Compound  Space group  Theory  Result
Mg2HgSe2Te  Cmc21  DFT-r2SCAN  unit-cell volume (24 atoms) 704.4 Å³; volume per atom 29.35 Å³
intermetallic PtCu4  I4/m  DFT-PBEsol  unit-cell volume (Z = 2) 121.6 Å³; volume per atom 12.16 Å³
intermetallic Nb4Ru5Cu  C2/m  r2SCAN+rVV10  unit-cell volume (20 atoms) 302.9 Å³
intermetallic Sc2HfAg  P4/mmm  vdW-DF3-opt2  unit-cell volume 83.63 Å³; number of atoms in the cell 4; volume per atom 20.91 Å³
Sc2PCl3  P4/mmm  PET-MAD-S 1.6 (machine-learned potential)  unit-cell volume 137.2 Å³; number of atoms in the cell 6
Al3B2As5  R3m  DFT-HSE06  unit-cell volume (hexagonal axes, 30 atoms) 575.0 Å³
Au2O3 (gold sesquioxide)  Fdd2  SevenNet-0 (machine-learned potential)  unit-cell volume (Z = 8) 568.1 Å³
nickel beryllium hydride Ni6Be2H3  P4/mmm  DFT-r2SCAN  unit-cell volume 82.50 Å³; number of formula units Z 1
C  Fd-3m  DFT-PBE  unit-cell volume 45.77 Å³; number of atoms in the cell 8
intermetallic SrCaPt2Cd  Imm2  DFT-PBEsol  unit-cell volume (10 atoms) 229.7 Å³; volume per atom 22.97 Å³
intermetallic Ag2In3  P-3m1  MACE-MPA-0 (machine-learned potential)  unit-cell volume (Z = 1) 118.8 Å³; volume per atom 23.75 Å³
intermetallic NdNiAl  P-62m  DFT-r2SCAN  unit-cell volume 173.4 Å³; number of atoms in the cell 9